Simulation summary

CaIn3 intermetallic [I4/mmm, No. 139] by r²SCAN -> energy above hull 82 meV/atom, cohesive energy 2.68 eV/atom, states at Fermi level 0.49 per eV per atom, unenhanced Sommerfeld coefficient 4.56 mJ/(mol K²), density 6.08 g/cm³
yttrium chloride Y2Cl3 [C2/m, No. 12] by r²SCAN+rVV10 -> isochoric heat capacity (50 K) 32.5 J/(mol K), isochoric heat capacity (100 K) 78.5 J/(mol K), isochoric heat capacity (200 K) 109.5 J/(mol K), isochoric heat capacity (298 K) 117.5 J/(mol K), isochoric heat capacity (600 K) 123.0 J/(mol K), isochoric heat capacity (1000 K) 124.0 J/(mol K)